Calculated properties

Within r²SCAN+rVV10, a-Ge-Te-Se (36 at.% Te and 17 at.% Se, balance Ge) (remark: a learned potential made the glass) is found to have a S_vib at T = 300 K of 5.28 k_B per atom and a zero-point energy of 22.7 meV per atom. Within PBEsol+DMFT, Hf2VS6 (space group No. 148) ((0001) plane strained biaxially by +3%, remaining dimensions unchanged) is found to have a linear specific heat coefficient γ of 56.754 mJ/(mol K²).